HSE06+SOC predicts that Ga$_{0.75}$Al$_{0.25}$N/In$_{0.125}$Al$_{0.625}$Ga$_{0.25}$N, strained to AlN (0001) has a conduction band offset ΔE$_{c}$ (positive if lower in Ga0.75Al0.25N) of -0.027 eV, a computed band gap E$_{g}$ of Ga0.75Al0.25N of 3.856 eV and a computed band gap E$_{g}$ of In$_{0.125}$Al$_{0.625}$Ga$_{0.25}$N of 3.866 eV.
DFT-PBEsol predicts that trigonal Co$_{6}$PtNi$_{2}$ [P$\bar{3}$m1, no. 164] has a mean density of states in a window of roughly ±0.2 eV centred on E$_{F}$ of 0.900 states/eV per atom, a DOS spin polarization near E$_{F}$ of -65.24 % and a largest local magnetic moment (spin contribution) of 1.747 μ_B.
DFT-PBEsol gives Ba4As2HBr [R-3m] (+3% biaxial strain in the (0001) plane) a computed band gap of 1.27 eV.
DFT-r2SCAN predicts that monoclinic HfZrNiP [P2$_{1}$/m, no. 11] has a mean imaginary dielectric constant ε₂ due to interband transitions at wavelengths of 800 to 2500 nm of 35.
DFT-r2SCAN gives rhombohedral Ca$_{6}$CoVN$_{6}$ [R3, no. 146] an enthalpy of formation of -1.07 eV/atom.
r²SCAN+rVV10 predicts that the (010) surface plane of triclinic Li$_{2}$Mg$_{2}$Hg$_{3}$Al$_{2}$S$_{9}$ [P1, no. 1] has a surface energy of 0.62 J m-2.
DFT-r2SCAN predicts that tetragonal MgPd$_{4}$Ag$_{3}$ [I4/mmm, no. 139] has an elastic stiffness constant C$_{11}$ of 168 GPa, an elastic stiffness constant C$_{12}$ of 93.1 GPa, an elastic stiffness constant C$_{13}$ of 127 GPa, an elastic stiffness constant C$_{33}$ of 152 GPa, an elastic stiffness constant C$_{44}$ of 76.8 GPa and an elastic stiffness constant C$_{66}$ of 46.3 GPa.
DFT-r2SCAN gives trigonal Zr$_{2}$TiC$_{3}$ [P$\bar{3}$m1, no. 164] a magnetic moment of 0.00 μB per atom.
r²SCAN+SOC predicts that electrons in orthorhombic Ba$_{2}$MgAsP [Cmc2$_{1}$, no. 36] has a max. power factor/τ (T = 300 K) of 5.3 ×10¹⁰ W/(m K² s), a max. power factor/τ (T = 600 K) of 17 ×10¹⁰ W/(m K² s) and a max. power factor/τ (T = 900 K) of 31 ×10¹⁰ W/(m K² s).
DFT-HSE06 gives monoclinic Tl$_{4}$TiSe$_{4}$ [P2$_{1}$/c, no. 14] a computed band gap of 2.63 eV.
DFT-r2SCAN predicts that tetragonal ScHfPt$_{6}$ [P4/mmm, no. 123] has a shear modulus μ of 106 GPa and a Young's modulus E of 276 GPa.
DFT-r2SCAN predicts that triclinic ZnV$_{2}$Te$_{2}$O$_{10}$ [P$\bar{1}$, no. 2] (at T = 300 K) has a κ$_{lat}$ of 2.8 W/(m·K), a κ$_{lat}$ without phonon-isotope scattering of 2.8 W/(m·K), a phonon thermal conductivity for a grain size of 100 nm of 2.3 W/(m·K), a phonon thermal diffusivity of 1.1 mm²/s, an isochoric volumetric heat capacity of 2.58 MJ/(m³ K) and a heat-capacity-weighted anharmonic phonon linewidth as a percentage of frequency of 3.0.
DFT-r2SCAN predicts that monoclinic Ti$_{8}$ZnBi$_{2}$ [C2/m, no. 12] has a modulus of the bismuth nuclear quadrupole coupling e²Qq/h of 170 MHz and a frequency of the uppermost Bi NQR line of 28.3 MHz.
DFT-r2SCAN gives CuAuAl [Ama2] an imaginary dielectric function ε$_{2}$ (interband only) at 3 eV of 15 and an imaginary dielectric function ε$_{2}$ (interband only) at 5 eV of 5.1.
DFT-r2SCAN predicts that vanadium aluminium carbide MAX phase has a relative change in cell parameter a (%) for a relative volume change of 1% of 0.34 and a Δc/c$_{0}$ in percent at a ΔV/V$_{0}$ of 1% of 0.31.
DFT-PBEsol gives rhombohedral LaSn$_{2}$BiO$_{6}$ [R$\bar{3}$, no. 148] (uniaxial [11$\bar{2}$0] strain of +1.5%) a total energy per atom referenced to zero strain of 0.577 meV atom⁻¹ and a uniaxial stress (tension positive) of 0.880 GPa.